First-principles data

- MgZnTe2 (P3m1): DFT-PBEsol unit-cell volume 367.5 Å³, number of atoms in the cell 12